| crystal | space group | theory | saturation magnetic polarisation J$_s$ [T] | spin polarization at E$_F$ [%] |
|---|---|---|---|---|
| CoGa$_4$ | Im$\bar{3}$m, #229 | DFT (r2SCAN) | 0.15 | -13 |